[GGA-PBEsol] PdBr2 (Pa-3): density of states within about 0.4 eV of the Fermi energy = 0.602 states/eV per atom, Voigt–Reuss–Hill shear modulus = 12.29 GPa, aggregate Young's modulus Y (VRH) = 34.99 GPa, elastic tensor component C11 = 86.99 GPa, elastic tensor component C12 = 70.64 GPa, elastic tensor component C44 = 16.16 GPa
[r²SCAN] Li3Tb2SbS6 (C2/m): conduction-band density-of-states effective mass = 1.5 m_e, NC (300 K) = 4.6e+19 per cm³, energy separation between the two lowest conduction bands = 0.29 eV, hole effective mass mp* = 0.90 m_e, valence-band density-of-states effective mass = 1.9 m_e, effective density of states in the valence band at 300 K = 6.4e+19 per cm³
[HSE06+D3(BJ)] CaRuAs (P4/nmm): elastic tensor component C33 = 124.0 GPa, elastic tensor component C44 = 39.25 GPa, Hill-averaged Poisson ratio = 0.269
[r²SCAN+rVV10] Sr3Zn2Bi4 (C2/m): resistivity × MFP, worst axis = 233 ×10⁻¹⁶ Ω m²